formula	space group	functional	result
SrMgRhH₆	No. 216	r2SCAN	conventional cell volume (36 atoms) 365.0 Å³
BiAsTe3	C2/m	r2SCAN+D4	conventional cell volume 647.2 Å³; number of formula units Z 4
BaAg₈Cd₃Zn₁₂Ga₈S₃₂	No. 1	r2SCANh	unit-cell volume 1379 Å³; number of atoms in the cell 64; volume per atom 21.55 Å³
LaZnGaAl₂	No. 119	r2SCAN	conventional cell volume (Z = 2) 204.2 Å³